r²SCAN+rVV10 predicts that monoclinic ThAlRbS4 (P21/m) has a 4p orbital population per Rb atom (occupied states) of 6.0, a centre of gravity of the occupied Rb 4p states with respect to the top of the valence band of -10.05 eV, a 3p orbital population per Al atom (occupied states) of 1.6, a 6d orbital population per Th atom (occupied states) of 2.2, a 5f orbital population per Th atom (occupied states) of 0.6 and a centre of gravity of the occupied Th 5f states with respect to the top of the valence band of -1.54 eV. r²SCAN+U predicts that rhombohedral V3ZnCs2F12 (R-3m) has a 2p orbital population per F atom (occupied states) of 5.7 and a DOS-weighted average of E − EF over occupied F 2p states of -6.38 eV. r²SCAN+rVV10 gives MgHgSe2 (Pmn21) a 5d orbital population per Hg atom (occupied states) of 10, a centre of gravity of the occupied Hg 5d states with respect to the top of the valence band of -6.35 eV, a 4p orbital population per Se atom (occupied states) of 5.2 and a centre of gravity of the occupied Se 4p states with respect to the top of the valence band of -2.18 eV. DFT-r2SCAN gives monoclinic CsAcC2O6 (C2/c) a 5p orbital population per Cs atom (occupied states) of 5.9, a centre of gravity of the occupied Cs 5p states with respect to the top of the valence band of -6.21 eV, a 6d orbital population per Ac atom (occupied states) of 1.0, a centre of gravity of the occupied Ac 6d states with respect to the top of the valence band of -3.90 eV, a 5f orbital population per Ac atom (occupied states) of 0.4 and a centre of gravity of the occupied Ac 5f states with respect to the top of the valence band of -3.11 eV. r²SCAN+rVV10 gives orthorhombic ZnLaNaTe3 (Cmcm) a 5d orbital population per La atom (occupied states) of 1.9, a 4f orbital population per La atom (occupied states) of 0.2, a centre of gravity of the occupied La 4f states with respect to the top of the valence band of -0.91 eV, a 3d orbital population per Zn atom (occupied states) of 10, a centre of gravity of the occupied Zn 3d states with respect to the top of the valence band of -6.77 eV and a 5s orbital population per Te atom (occupied states) of 1.8. DFT-r2SCAN predicts that rhombohedral Pt4U3 (R-3) has a 6d orbital population per U atom (occupied states) of 2.6, a DOS-weighted average of E − EF over occupied U 6d states of -3.32 eV, a 5f orbital population per U atom (occupied states) of 2.9, a DOS-weighted average of E − EF over occupied U 5f states of -0.79 eV, a 5d orbital population per Pt atom (occupied states) of 8.8 and a DOS-weighted average of E − EF over occupied Pt 5d states of -3.78 eV. DFT-r2SCAN predicts that MgNi2P (Pnma) has a 3d orbital population per Ni atom (occupied states) of 8.9, a DOS-weighted average of E − EF over occupied Ni 3d states of -2.25 eV, a 3p orbital population per P atom (occupied states) of 4.1 and a DOS-weighted average of E − EF over occupied P 3p states of -5.43 eV. DFT-r2SCAN gives orthorhombic Pt6Mg5Ge (Cmmm) a 5d orbital population per Pt atom (occupied states) of 9.3, a DOS-weighted average of E − EF over occupied Pt 5d states of -3.65 eV, a 4s orbital population per Ge atom (occupied states) of 1.6, a DOS-weighted average of E − EF over occupied Ge 4s states of -9.55 eV, a 4p orbital population per Ge atom (occupied states) of 3.1 and a DOS-weighted average of E − EF over occupied Ge 4p states of -4.89 eV. r²SCAN+rVV10 predicts that trigonal PaSeSBr (P3m1) has a 6d orbital population per Pa atom (occupied states) of 2.6, a 5f orbital population per Pa atom (occupied states) of 1.7, a centre of gravity of the occupied Pa 5f states with respect to the top of the valence band of -1.28 eV, a 4p orbital population per Se atom (occupied states) of 4.2, a centre of gravity of the occupied Se 4p states with respect to the top of the valence band of -1.65 eV and a 3p orbital population per S atom (occupied states) of 4.2. DFT-r2SCAN predicts that rhombohedral Ti2Pb2BaO7 (R32) has a 5p orbital population per Ba atom (occupied states) of 5.9, a centre of gravity of the occupied Ba 5p states with respect to the top of the valence band of -10.46 eV, a 6s orbital population per Pb atom (occupied states) of 1.7, a centre of gravity of the occupied Pb 6s states with respect to the top of the valence band of -5.38 eV, a 6p orbital population per Pb atom (occupied states) of 1.1 and a centre of gravity of the occupied Pb 6p states with respect to the top of the valence band of -2.37 eV. DFT-r2SCAN gives monoclinic Ti8C2N3 (C2/m) a 3d orbital population per Ti atom (occupied states) of 2.7, a DOS-weighted average of E − EF over occupied Ti 3d states of -2.59 eV, a 2p orbital population per C atom (occupied states) of 3.4, a DOS-weighted average of E − EF over occupied C 2p states of -3.73 eV, a 2p orbital population per N atom (occupied states) of 4.1 and a DOS-weighted average of E − EF over occupied N 2p states of -5.48 eV. r²SCAN+rVV10 gives MgCdTe2 (Pmn21) a 4d orbital population per Cd atom (occupied states) of 10, a centre of gravity of the occupied Cd 4d states with respect to the top of the valence band of -8.08 eV, a 5s orbital population per Te atom (occupied states) of 1.9, a centre of gravity of the occupied Te 5s states with respect to the top of the valence band of -10.50 eV, a 5p orbital population per Te atom (occupied states) of 5.2 and a centre of gravity of the occupied Te 5p states with respect to the top of the valence band of -1.76 eV. DFT-r2SCAN predicts that Ti4NiRh (P4/mmm) has a 3d orbital population per Ti atom (occupied states) of 2.9, a DOS-weighted average of E − EF over occupied Ti 3d states of -1.62 eV, a 3d orbital population per Ni atom (occupied states) of 8.8, a DOS-weighted average of E − EF over occupied Ni 3d states of -2.51 eV, a 4d orbital population per Rh atom (occupied states) of 8.3 and a DOS-weighted average of E − EF over occupied Rh 4d states of -3.44 eV. DFT-r2SCAN gives trigonal Pt9Ca3SiB2 (P-3m1) a 5d orbital population per Pt atom (occupied states) of 9.1, a DOS-weighted average of E − EF over occupied Pt 5d states of -3.31 eV, a 3p orbital population per Si atom (occupied states) of 3.0, a DOS-weighted average of E − EF over occupied Si 3p states of -4.34 eV, a 2p orbital population per B atom (occupied states) of 2.7 and a DOS-weighted average of E − EF over occupied B 2p states of -5.11 eV. DFT-r2SCAN predicts that Sr3Ag3Al (C2/m) has a 4d orbital population per Ag atom (occupied states) of 9.9, a DOS-weighted average of E − EF over occupied Ag 4d states of -5.09 eV, a 3p orbital population per Al atom (occupied states) of 2.8 and a DOS-weighted average of E − EF over occupied Al 3p states of -1.98 eV. DFT-r2SCAN predicts that monoclinic Ga3ZnBa6 (P21/m) has a 5p orbital population per Ba atom (occupied states) of 6.0, a DOS-weighted average of E − EF over occupied Ba 5p states of -14.32 eV, a 3d orbital population per Zn atom (occupied states) of 10, a DOS-weighted average of E − EF over occupied Zn 3d states of -7.24 eV, a 4s orbital population per Ga atom (occupied states) of 1.6 and a DOS-weighted average of E − EF over occupied Ga 4s states of -5.51 eV. DFT-r2SCAN predicts that monoclinic AuRu3La6 (P21/m) has a 5d orbital population per Au atom (occupied states) of 9.6 and a DOS-weighted average of E − EF over occupied Au 5d states of -4.91 eV. r²SCAN+rVV10 predicts that orthorhombic AgYbRaSe3 (Cmcm) has a 4d orbital population per Ag atom (occupied states) of 9.8, a DOS-weighted average of E − EF over occupied Ag 4d states of -3.87 eV, a 5d orbital population per Yb atom (occupied states) of 2.0, a 4f orbital population per Yb atom (occupied states) of 13.4, a DOS-weighted average of E − EF over occupied Yb 4f states of -1.34 eV and a 4p orbital population per Se atom (occupied states) of 4.9. r²SCAN+rVV10 predicts that monoclinic Bi3La6As2Te (C2/m) has a 5d orbital population per La atom (occupied states) of 2.0, a 4f orbital population per La atom (occupied states) of 0.2, a DOS-weighted average of E − EF over occupied La 4f states of -1.78 eV, a 6s orbital population per Bi atom (occupied states) of 1.6, a DOS-weighted average of E − EF over occupied Bi 6s states of -10.54 eV and a 6p orbital population per Bi atom (occupied states) of 3.7. r²SCAN+rVV10 gives monoclinic Ag2NaGeF8 (P2/m) a 2p orbital population per F atom (occupied states) of 5.6 and a centre of gravity of the occupied F 2p states with respect to the top of the valence band of -4.09 eV. r²SCAN+rVV10 gives orthorhombic PbLiBrCl2 (Cmcm) a 6s orbital population per Pb atom (occupied states) of 2.0, a centre of gravity of the occupied Pb 6s states with respect to the top of the valence band of -5.86 eV, a 6p orbital population per Pb atom (occupied states) of 1.3, a 4p orbital population per Br atom (occupied states) of 5.6, a centre of gravity of the occupied Br 4p states with respect to the top of the valence band of -1.13 eV and a 3p orbital population per Cl atom (occupied states) of 5.5. r²SCAN+U gives monoclinic Ba2MnP2O8 (P21/c) a 5p orbital population per Ba atom (occupied states) of 5.9, a centre of gravity of the occupied Ba 5p states with respect to the top of the valence band of -11.38 eV, a 3d orbital population per Mn atom (occupied states) of 5.2, a centre of gravity of the occupied Mn 3d states with respect to the top of the valence band of -2.06 eV, a 3p orbital population per P atom (occupied states) of 1.1 and a centre of gravity of the occupied P 3p states with respect to the top of the valence band of -5.75 eV. DFT-r2SCAN gives Ag2Al (P21/m) a 4d orbital population per Ag atom (occupied states) of 9.8, a DOS-weighted average of E − EF over occupied Ag 4d states of -5.43 eV, a 3p orbital population per Al atom (occupied states) of 2.5 and a DOS-weighted average of E − EF over occupied Al 3p states of -3.84 eV. DFT-r2SCAN predicts that rhombohedral CdAl3B4O12 (R32) has a 4d orbital population per Cd atom (occupied states) of 9.9, a DOS-weighted average of E − EF over occupied Cd 4d states of -6.25 eV, a 3p orbital population per Al atom (occupied states) of 0.7, a DOS-weighted average of E − EF over occupied Al 3p states of -4.63 eV, a 2p orbital population per B atom (occupied states) of 1.0 and a DOS-weighted average of E − EF over occupied B 2p states of -4.75 eV. r²SCAN+rVV10 predicts that La4AuBr5 (C2/m) has a 4p orbital population per Br atom (occupied states) of 5.3 and a DOS-weighted average of E − EF over occupied Br 4p states of -5.32 eV. r²SCAN+rVV10 gives RbKCl6 (P2/m) a 4p orbital population per Rb atom (occupied states) of 6.0, a centre of gravity of the occupied Rb 4p states with respect to the top of the valence band of -8.73 eV, a 3p orbital population per K atom (occupied states) of 6.0, a centre of gravity of the occupied K 3p states with respect to the top of the valence band of -11.75 eV, a 3p orbital population per Cl atom (occupied states) of 5.3 and a centre of gravity of the occupied Cl 3p states with respect to the top of the valence band of -1.68 eV. DFT-r2SCAN predicts that Ca3ScRhO6 (R-3c) has a 3d orbital population per Sc atom (occupied states) of 1.3, a centre of gravity of the occupied Sc 3d states with respect to the top of the valence band of -3.63 eV, a 4d orbital population per Rh atom (occupied states) of 7.3, a centre of gravity of the occupied Rh 4d states with respect to the top of the valence band of -2.72 eV, a 2p orbital population per O atom (occupied states) of 5.2 and a centre of gravity of the occupied O 2p states with respect to the top of the valence band of -3.36 eV. DFT-r2SCAN gives tetragonal Ru5CrSi4 (P4/mmm) a 3d orbital population per Cr atom (occupied states) of 4.9, a DOS-weighted average of E − EF over occupied Cr 3d states of -2.08 eV, a 4d orbital population per Ru atom (occupied states) of 7.5, a DOS-weighted average of E − EF over occupied Ru 4d states of -3.17 eV, a 3p orbital population per Si atom (occupied states) of 2.5 and a DOS-weighted average of E − EF over occupied Si 3p states of -5.23 eV. DFT-r2SCAN gives cubic SnCaCs2F6 (Fm-3m) a 2p orbital population per F atom (occupied states) of 5.8 and a centre of gravity of the occupied F 2p states with respect to the top of the valence band of -3.64 eV. r²SCAN+rVV10 predicts that rhombohedral PbK3Rb3I8 (R-3m) has a 4p orbital population per Rb atom (occupied states) of 6.0, a centre of gravity of the occupied Rb 4p states with respect to the top of the valence band of -9.77 eV, a 3p orbital population per K atom (occupied states) of 6.0, a centre of gravity of the occupied K 3p states with respect to the top of the valence band of -12.60 eV, a 6s orbital population per Pb atom (occupied states) of 2.0 and a centre of gravity of the occupied Pb 6s states with respect to the top of the valence band of -6.50 eV. DFT-r2SCAN gives hexagonal Nb3SnS6 (P6322) a 5s orbital population per Sn atom (occupied states) of 1.9, a DOS-weighted average of E − EF over occupied Sn 5s states of -5.82 eV, a 5p orbital population per Sn atom (occupied states) of 1.5, a 4d orbital population per Nb atom (occupied states) of 4.1, a 3p orbital population per S atom (occupied states) of 4.4 and a DOS-weighted average of E − EF over occupied S 3p states of -3.67 eV. DFT-r2SCAN predicts that monoclinic NbYCa2O6 (Pc) has a 4d orbital population per Y atom (occupied states) of 1.2, a centre of gravity of the occupied Y 4d states with respect to the top of the valence band of -2.17 eV, a 4d orbital population per Nb atom (occupied states) of 2.5, a centre of gravity of the occupied Nb 4d states with respect to the top of the valence band of -3.20 eV, a 2p orbital population per O atom (occupied states) of 5.1 and a centre of gravity of the occupied O 2p states with respect to the top of the valence band of -1.56 eV.